First-principles data

DFT-PBEsol predicts that AgCu2S2O10 in C2/m (ε_[010] = -2%, uniaxial) has a reflectance at 589 nm of 11.22 %, an index of refraction at 589 nm of 1.030, an extinction coefficient at 589 nm of 0.721, an index of refraction at 193 nm of 2.064 and an extinction coefficient at 193 nm of 0.208.